r2SCAN+rVV10 run on Rb2YbCdAs2 (space group No. 115) finished: barycentre of the filled part of the Cd 4d band referenced to the valence band edge Ev = -9.49 eV, occupation n_4s per As atom = 1.6, barycentre of the filled part of the As 4s band referenced to the valence band edge Ev = -10.80 eV, occupation n_4p per As atom = 4.3, barycentre of the filled part of the As 4p band referenced to the valence band edge Ev = -2.53 eV
r2SCAN+rVV10 run on Rb2CaPbCl6 (space group No. 14) finished: barycentre of the filled part of the Cl 3p band referenced to the valence band edge Ev = -1.49 eV
r2SCAN+U run on Rb2CeInBr6 (space group No. 14) finished: barycentre of the filled part of the In 5s band referenced to the valence band edge Ev = -2.43 eV, occupation n_5p per In atom = 0.8, occupation n_4p per Br atom = 5.5, barycentre of the filled part of the Br 4p band referenced to the valence band edge Ev = -2.29 eV
r2SCAN+rVV10 run on K3LiHf2Te6 (space group No. 12) finished: barycentre of the filled part of the Te 5p band referenced to the valence band edge Ev = -2.07 eV
r2SCAN+rVV10 run on CaLaAsTe (space group No. 160) finished: barycentre of the filled part of the As 4p band referenced to the valence band edge Ev = -1.06 eV, occupation n_5s per Te atom = 1.8, barycentre of the filled part of the Te 5s band referenced to the valence band edge Ev = -10.41 eV, occupation n_5p per Te atom = 5.0, barycentre of the filled part of the Te 5p band referenced to the valence band edge Ev = -2.04 eV
r2SCAN+U+rVV10 run on Tl3MnIn3Cl8 (space group No. 166) finished: barycentre of the filled part of the In 5s band referenced to the valence band edge Ev = -2.31 eV, occupation n_5p per In atom = 0.8, occupation n_3p per Cl atom = 5.5, barycentre of the filled part of the Cl 3p band referenced to the valence band edge Ev = -3.00 eV
r2SCAN+rVV10 run on KLaGa2I6 (space group No. 146) finished: barycentre of the filled part of the Ga 4s band referenced to the valence band edge Ev = -3.83 eV, occupation n_4p per Ga atom = 1.1, occupation n_5p per I atom = 5.3, barycentre of the filled part of the I 5p band referenced to the valence band edge Ev = -2.46 eV
r2SCAN meta-GGA run on Tl3MnSb2S6 (space group No. 2) finished: barycentre of the filled part of the Sb 5s band referenced to the valence band edge Ev = -8.30 eV, occupation n_5p per Sb atom = 2.4, occupation n_3p per S atom = 4.7, barycentre of the filled part of the S 3p band referenced to the valence band edge Ev = -2.76 eV
r2SCAN meta-GGA run on copper magnesium tin selenide (Cu2MgSnSe4) (space group No. 31) finished: barycentre of the filled part of the Se 4p band referenced to the valence band edge Ev = -3.58 eV
r2SCAN+rVV10 run on KAcSeS (space group No. 160) finished: barycentre of the filled part of the Se 4p band referenced to the valence band edge Ev = -0.71 eV, occupation n_3p per S atom = 4.8, barycentre of the filled part of the S 3p band referenced to the valence band edge Ev = -1.11 eV